Task: estimate the DFT (r2SCAN) result for Gd6O(CO3)6(OH)4 in P3 (remark: the magnetic order is undecided).
Answer: largest local moment 6.89 Bohr magnetons, μ_0M_s 0.40 T and energy by which FM order is favored over the best competing order 0.0 meV per magnetic atom

Task: estimate the DFT (r2SCAN) result for MnAl₁₂ in Im-3, cubic.
Answer: largest local moment 2.09 Bohr magnetons, μ_0M_s 0.00 T, magnitude of the spin polarisation P at the Fermi energy 0.00 % and energy by which FM order is favored over the best competing order -97 meV per magnetic atom

Q: What does DFT (r2SCAN) give for Fe₃Co₂ in R-3m, rhombohedral?
A: The largest local moment is 3.00 Bohr magnetons, the μ_0M_s is 2.47 T, the magnitude of the spin polarisation P at the Fermi energy is 38 % and the energy by which FM order is favored over the best competing order is 231 meV per magnetic atom.
Experiment gives Co0.4Fe0.6 (alloy) a saturation magnetisation of 2.43 T (film, electrodeposited with boron reducer, annealed at 200 C).

Task: estimate the HSE06+D3 result for Sn₁₁WS₂₄ in R-3, rhombohedral.
Answer: largest local moment 1.03 Bohr magnetons and μ_0M_s 0.00 T